Computed values

Ti<sub>3</sub>PtPb<sub>4</sub>O<sub>12</sub> (space group R3c) by r2SCAN meta-GGA -> net magnetization 0.00 μB/atom
CdMgI<sub>4</sub> (space group Cm) by r²SCAN+rVV10 -> net magnetization 0.00 μB/atom
HfMgLi<sub>2</sub>S<sub>4</sub> (space group I-4m2) by r2SCAN meta-GGA -> net magnetization 0.00 μB/atom
GaSbO4 (space group I41md) by r2SCAN meta-GGA -> net magnetization 0.00 μB/atom
Cs2NaInCl6 (space group Fm-3m) by r²SCAN+rVV10 -> net magnetization 0.00 μB/atom
FeLiSe<sub>2</sub> (space group P3m1) by r2SCAN meta-GGA -> net magnetization 0.00 μB/atom
Y2SnTe (space group R-3m) by r2SCAN meta-GGA -> net magnetization 0.00 μB/atom
Co<sub>2</sub>LiO<sub>4</sub> (space group Fd-3m) by r2SCAN meta-GGA -> net magnetization 0.14 μB/atom
Pd<sub>2</sub>SCl<sub>2</sub> (space group I4<sub>1</sub>/amd) by r²SCAN+rVV10 -> net magnetization 0.00 μB/atom
monazite-type bismuth(III) arsenate by r2SCAN meta-GGA -> net magnetization 0.00 μB/atom
TcZr (space group Pm-3m) by r2SCAN meta-GGA -> net magnetization 0.00 μB/atom
ZnPbCs<sub>2</sub>F<sub>6</sub> (space group Fm-3m) by r²SCAN+rVV10 -> net magnetization 0.00 μB/atom
HgLiB<sub>3</sub>O<sub>6</sub> (space group P2<sub>1</sub>/c) by HSE06 hybrid DFT -> net magnetization 0.00 μB/atom
VTiC<sub>2</sub> (space group Fd-3m) by r2SCAN meta-GGA -> net magnetization 0.00 μB/atom
BaThTe4 (space group Cmcm) by r²SCAN+rVV10 -> net magnetization 0.00 μB/atom
low-temperature covellite (cupric sulfide) by r²SCAN+rVV10 -> net magnetization 0.00 μB/atom
AgTeO<sub>3</sub> (space group P2<sub>1</sub>/m) by HSE06 hybrid DFT -> net magnetization 0.00 μB/atom
AlY (space group Cmcm) by DFT (PBE) -> net magnetization 0.10 μB/atom
Bi<sub>2</sub>MgSr<sub>2</sub> (space group Cmc2<sub>1</sub>) by DFT (PBE) -> net magnetization 0.00 μB/atom
InAc<sub>2</sub>Se<sub>4</sub>I (space group Pbam) by r2SCAN meta-GGA -> net magnetization 0.00 μB/atom
AlP<sub>2</sub>O<sub>5</sub>N (space group F222) by r2SCAN meta-GGA -> net magnetization 0.00 μB/atom
AuCu3-type YTl3 (space group Pm-3m) by r2SCAN meta-GGA -> net magnetization 0.00 μB/atom
HgNa<sub>2</sub>S<sub>2</sub> (space group P2<sub>1</sub>/c) by r²SCAN+rVV10 -> net magnetization 0.00 μB/atom
lithium yttrium iodide (Li<sub>3</sub>YI<sub>6</sub>) (space group C2) by r²SCAN+rVV10 -> net magnetization 0.00 μB/atom